DFT results

At the HSE06+SOC level, the junction between AlSb0.375As0.625 and Ga0.5625In0.4375As (substrate: InP(001)) shows a CBO (Ga0.5625In0.4375As relative to AlSb0.375As0.625) of -0.776 eV, a VBO (AlSb0.375As0.625 relative to Ga0.5625In0.4375As) of -0.119 eV, a calculated Eg(AlAs0.625Sb0.375) of 1.523 eV and a calculated Eg(In0.4375Ga0.5625As) of 0.627 eV.
At the HSE06+SOC level, the junction between Hg0.5625Zn0.4375S0.5Se0.5 and Zn0.5Hg0.5S (substrate: Hg0.5625Zn0.4375S0.5Se0.5(110)) shows a CBO (Zn0.5Hg0.5S relative to Hg0.5625Zn0.4375S0.5Se0.5) of 0.0464 eV, a VBO (Hg0.5625Zn0.4375S0.5Se0.5 relative to Zn0.5Hg0.5S) of 0.259 eV, a calculated Eg(Hg0.5625Zn0.4375S0.5Se0.5) of 1.03 eV and a calculated Eg(Hg0.5Zn0.5S) of 1.33 eV.
At the HSE06+SOC level, the junction between Al0.25In0.75P and Al0.75In0.25As (substrate: Al0.25In0.75P(001)) shows a CBO (Al0.75In0.25As relative to Al0.25In0.75P) of 0.170 eV, a VBO (Al0.25In0.75P relative to Al0.75In0.25As) of -0.218 eV, a calculated Eg(In0.75Al0.25P) of 1.963 eV and a calculated Eg(In0.25Al0.75As) of 1.916 eV.
According to a dielectric-dependent hybrid+SOC, the junction between SrTiO3 and SrGeO3 (substrate: SrTiO3(001)) (remark: this method failed a lab check: barrier for electrons) has a CBO (SrGeO3 relative to SrTiO3) of -1.38 eV.
At the a dielectric-dependent hybrid+SOC level, the junction between β-Al1.25In0.25Ga0.5O3 and β-Ga1.75In0.25O3 (substrate: β-Ga1.75In0.25O3(010)) shows a CBO (β-Ga1.75In0.25O3 relative to β-Al1.25In0.25Ga0.5O3) of -0.925 eV, a calculated Eg(β-Al1.25In0.25Ga0.5O3) of 5.761 eV and a calculated Eg(β-Ga1.75In0.25O3) of 4.747 eV.
At the HSE06+SOC level, the junction between Ga0.3125Al0.6875As and Ga0.75Al0.25As (substrate: GaAs(001)) shows a CBO (Ga0.75Al0.25As relative to Ga0.3125Al0.6875As) of -0.078 eV, a VBO (Ga0.3125Al0.6875As relative to Ga0.75Al0.25As) of -0.253 eV, a calculated Eg(Al0.6875Ga0.3125As) of 1.954 eV and a calculated Eg(Al0.25Ga0.75As) of 1.623 eV.
At the HSE06+SOC level, the junction between In0.1875Al0.25Ga0.5625As and Al0.1875Ga0.8125As0.125P0.875 (substrate: GaAs(001)) shows a CBO (Al0.1875Ga0.8125As0.125P0.875 relative to In0.1875Al0.25Ga0.5625As) of -0.0247 eV, a VBO (In0.1875Al0.25Ga0.5625As relative to Al0.1875Ga0.8125As0.125P0.875) of 0.288 eV, a calculated Eg(In0.1875Al0.25Ga0.5625As) of 1.43 eV and a calculated Eg(Al0.1875Ga0.8125As0.125P0.875) of 1.69 eV.
At the a dielectric-dependent hybrid+SOC level, β-Al0.25Ga1.75O3/β-Ga2O3 on β-Al0.5Ga1.5O3(010) shows a CBO (β-Ga2O3 relative to β-Al0.25Ga1.75O3) of -0.242 eV, a calculated Eg(β-Al0.25Ga1.75O3) of 5.378 eV and a calculated Eg(β-Ga2O3) of 5.159 eV.
According to HSE06+SOC, the junction between AlSb0.125As0.875 and Ga0.1875Al0.8125As (substrate: AlAs(001)) has a CBO (Ga0.1875Al0.8125As relative to AlSb0.125As0.875) of 0.149 eV, a VBO (AlSb0.125As0.875 relative to Ga0.1875Al0.8125As) of 0.185 eV, a calculated Eg(AlAs0.875Sb0.125) of 1.646 eV and a calculated Eg(Al0.8125Ga0.1875As) of 1.980 eV.
At the HSE06+SOC level, the junction between Ga0.125In0.875Sb and Ga0.3125In0.6875Sb (substrate: InP0.0625Sb0.9375(001)) (remark: a layer has next to no gap) shows a CBO (Ga0.3125In0.6875Sb relative to Ga0.125In0.875Sb) of -0.041 eV, a VBO (Ga0.125In0.875Sb relative to Ga0.3125In0.6875Sb) of -0.049 eV, a calculated Eg(In0.875Ga0.125Sb) of 0.035 eV and a calculated Eg(In0.6875Ga0.3125Sb) of -0.055 eV.
At the HSE06+SOC level, the junction between Ge0.78125Si0.21875 and Sn0.0625Si0.9375 (substrate: Sn0.0625Si0.9375(001)) shows a CBO (Sn0.0625Si0.9375 relative to Ge0.78125Si0.21875) of -0.348 eV, a VBO (Ge0.78125Si0.21875 relative to Sn0.0625Si0.9375) of 0.566 eV, a calculated Eg(Si0.21875Ge0.78125) of 0.741 eV and a calculated Eg(Si0.9375Sn0.0625) of 0.959 eV.
According to HSE06+SOC, the junction between Ge0.75Si0.25 and Sn0.125Si0.875 (substrate: Ge0.75Si0.25(001)) has a CBO (Sn0.125Si0.875 relative to Ge0.75Si0.25) of -0.407 eV and a calculated Eg(Si0.25Ge0.75) of 0.925 eV.
At the HSE06+SOC level, the junction between Mg0.5Hg0.5Te and InSb (substrate: InSb(110)) (remark: this method failed a lab check: barrier for electrons) shows a CBO (InSb relative to Mg0.5Hg0.5Te) of -0.355 eV.
At the HSE06+SOC level, Zn0.5Cd0.5Se/Zn0.375Mg0.625Se on InP(001) shows a CBO (Zn0.375Mg0.625Se relative to Zn0.5Cd0.5Se) of 0.678 eV, a VBO (Zn0.5Cd0.5Se relative to Zn0.375Mg0.625Se) of 0.480 eV, a calculated Eg(Zn0.5Cd0.5Se) of 1.75 eV and a calculated Eg(Zn0.375Mg0.625Se) of 2.91 eV.
According to HSE06+SOC, the junction between AlAs and Al0.1875In0.8125P (substrate: Al0.1875In0.8125P(001)) has a CBO (Al0.1875In0.8125P relative to AlAs) of -0.0665 eV, a VBO (AlAs relative to Al0.1875In0.8125P) of 0.123 eV, a calculated Eg(AlAs) of 1.77 eV and a calculated Eg(In0.8125Al0.1875P) of 1.82 eV.
According to HSE06+SOC, the junction between AlSb0.8125As0.1875 and In0.6875Ga0.3125As0.375Sb0.625 (substrate: GaSb(001)) has a CBO (In0.6875Ga0.3125As0.375Sb0.625 relative to AlSb0.8125As0.1875) of -0.859 eV, a VBO (AlSb0.8125As0.1875 relative to In0.6875Ga0.3125As0.375Sb0.625) of -0.429 eV, a calculated Eg(AlAs0.1875Sb0.8125) of 1.441 eV and a calculated Eg(In0.6875Ga0.3125As0.375Sb0.625) of 0.153 eV.
At the HSE06+SOC level, In0.375Ga0.625As0.8125P0.1875/Al0.3125Ga0.6875As on GaAs(001) shows a CBO (Al0.3125Ga0.6875As relative to In0.375Ga0.625As0.8125P0.1875) of 0.465 eV, a VBO (In0.375Ga0.625As0.8125P0.1875 relative to Al0.3125Ga0.6875As) of 0.215 eV, a calculated Eg(In0.375Ga0.625As0.8125P0.1875) of 1.04 eV and a calculated Eg(Al0.3125Ga0.6875As) of 1.72 eV.
At the HSE06+SOC level, the junction between Ga0.75Al0.25P and GaP (substrate: Ga0.75Al0.25P(001)) shows a CBO (GaP relative to Ga0.75Al0.25P) of 0.119 eV, a VBO (Ga0.75Al0.25P relative to GaP) of -0.158 eV, a calculated Eg(Al0.25Ga0.75P) of 2.239 eV and a calculated Eg(GaP) of 2.200 eV.
According to HSE06+SOC, GaSb/Al0.5625Ga0.4375As0.0625Sb0.9375 on GaSb(001) has a CBO (Al0.5625Ga0.4375As0.0625Sb0.9375 relative to GaSb) of 0.385 eV, a VBO (GaSb relative to Al0.5625Ga0.4375As0.0625Sb0.9375) of 0.290 eV, a calculated Eg(GaSb) of 0.589 eV and a calculated Eg(Al0.5625Ga0.4375As0.0625Sb0.9375) of 1.264 eV.
At the HSE06+SOC level, the junction between Mg0.375Hg0.625S and Mg0.125Cd0.875S (substrate: InP(001)) shows a CBO (Mg0.125Cd0.875S relative to Mg0.375Hg0.625S) of 0.484 eV, a VBO (Mg0.375Hg0.625S relative to Mg0.125Cd0.875S) of 0.300 eV, a calculated Eg(Hg0.625Mg0.375S) of 1.524 eV and a calculated Eg(Cd0.875Mg0.125S) of 2.309 eV.
According to HSE06+SOC, the junction between Zn0.875Cd0.125Se0.4375Te0.5625 and ZnTe (substrate: ZnTe(001)) has a CBO (ZnTe relative to Zn0.875Cd0.125Se0.4375Te0.5625) of 0.559 eV, a VBO (Zn0.875Cd0.125Se0.4375Te0.5625 relative to ZnTe) of -0.194 eV, a calculated Eg(Zn0.875Cd0.125Se0.4375Te0.5625) of 1.624 eV and a calculated Eg(ZnTe) of 1.989 eV.
At the a dielectric-dependent hybrid+SOC level, the junction between β-Ga2O3 and β-Al0.25In0.25Ga1.5O3 (substrate: β-Al0.25In0.25Ga1.5O3(−201)) shows a CBO (β-Al0.25In0.25Ga1.5O3 relative to β-Ga2O3) of 0.134 eV, a calculated Eg(β-Ga2O3) of 4.891 eV and a calculated Eg(β-Al0.25In0.25Ga1.5O3) of 4.949 eV.
At the a dielectric-dependent hybrid+SOC level, the junction between β-Ga1.5Al0.5O3 and β-Al1.5In0.25Ga0.25O3 (substrate: β-Ga2O3(−201)) shows a CBO (β-Al1.5In0.25Ga0.25O3 relative to β-Ga1.5Al0.5O3) of 0.685 eV, a calculated Eg(β-Ga1.5Al0.5O3) of 5.409 eV and a calculated Eg(β-Al1.5In0.25Ga0.25O3) of 6.254 eV.
At the HSE06+SOC level, the junction between Ga0.3125Al0.6875N and Ga0.0625Al0.9375N (substrate: GaN(0001)) shows a CBO (Ga0.0625Al0.9375N relative to Ga0.3125Al0.6875N) of 0.404 eV, a calculated Eg(Al0.6875Ga0.3125N) of 4.45 eV and a calculated Eg(Al0.9375Ga0.0625N) of 4.93 eV.